DFT results

Na2SnTeO6 (P21/c, monoclinic) was studied in r2SCAN, averaged at 300 K, where its mean hole effective mass m_h* equals 4.55 m₀. Within r2SCAN+rVV10, averaged at 300 K, Li2HfO3 (C2/m, monoclinic) is found to have a mean hole effective mass m_h* of 2.08 m₀. Within r2SCAN+U, averaged at 300 K, double perovskite Ca2CrSbO6 is found to have a mean hole effective mass m_h* of 2.60 m₀. Within a calculation of effective masses (r2SCAN on HSE06's structure, without spin-orbit coupling), CaPtO3 (Cmcm, orthorhombic) is found to have a mean hole effective mass m_h* of 2.48 m₀, an electron density-of-states effective mass of 3.86 m₀, an effective electron mass m_n* in the direction of lowest mass of 0.77 m₀, a maximum directional electron effective mass of 6.42 m₀, an energy separation to the next conduction band at the CBM of 0.05 eV and a density of states effective mass of holes m_dh of 7.54 m₀.